CoZnRb2F6 (space group Fm-3m) by r2SCAN+U → theoretical direct band gap 4.01 eV